KTl2AlF6 in Fm-3m by r2SCAN → average volume per atom 16.2 Å³/atom
(010) In4GaAs2Sb3 surface in No. 8, 6.7 Å thin film by PBEsol+D3 → theoretical direct band gap 0.614 eV
PdNiZn2 in No. 123 by LDA → electronic DOS in a window of about ±0.2 eV centered on the Fermi energy 0.425 states/eV per atom, ⟨vF⟩ 5.736 10⁵ m/s
SnS2O7 in Cc by PBE → average volume per atom 17.9 Å³/atom
ZrTaCN in No. 123 by r2SCAN → theoretical bandgap 0.00 eV
CsCl-type CsI by PBEsol → shear modulus (VRH average) 7.93 GPa, aggregate Young's modulus Y (VRH) 19.72 GPa, elastic constant C11 24.95 GPa, elastic constant C12 6.76 GPa, elastic constant C44 7.23 GPa, maximum zone-centre phonon frequency ω_max of the modelled cell 66.84 cm^-1; vs observed: shear modulus = 7.1 GPa (cubic, 293 K, polycrystal average from single-crystal data), Young's modulus = 18 GPa, C11 = 24.34 GPa (single crystal, 298 K), C12 = 6.7 GPa (CsCl type, single crystal, 298 K), C44 = 6.2 GPa (cesium chloride, single crystal)
Ga2O3 in Pbcn by r2SCAN → theoretical density 6.63 g/cm3, ΔE vs. competing phases 77 meV atom⁻¹, cohesive energy (E_coh) 4.85 eV/atom; vs observed: Ga2O3 (C2/m): cohesive energy = 4.94 eV per atom (heats of formation); Ga2O3 (hexagonal): density = 6440 kg/m³
β-Mg2Si, +3% [001] uniaxial strain, lateral dimensions fixed by WC → strain energy Es 7.187 meV atom⁻¹, uniaxial stress (tension positive) 3.498 GPa
24H-CdI2 in No. 156, atomically thin sheet, 3L by PBE+D3(BJ) → cleavage energy 0.22 J/m^2
Ta2CoNi in No. 47 by PBEsol → softest optical mode frequency at q = 0 (negative if unstable) 68.29 cm^-1, electron-phonon coupling constant λ 0.652, electron mean free path at 300 K 3.442 nm
rock-salt RbBr in Fm-3m by PET-OMAD-S (machine-learned potential) → shear modulus (VRH average) 6.79 GPa, aggregate Young's modulus Y (VRH) 17.24 GPa, elastic constant C11 31.12 GPa, elastic constant C12 3.10 GPa, elastic constant C44 3.99 GPa, maximum zone-centre phonon frequency ω_max of the modelled cell 85.79 cm^-1; vs observed: shear modulus = 6.5 GPa (polycrystal, 298 K), Young's modulus = 17 GPa (polycrystal, 298 K), C11 = 31.6 GPa (295 K), C12 = 4.9 GPa (rock-salt), C44 = 3.84 GPa (NaCl type, single crystal, 298 K, adiabatic)
BaBe2(BO3)2 in No. 70 by r2SCAN → total magnetic moment per atom 0.00 μB/atom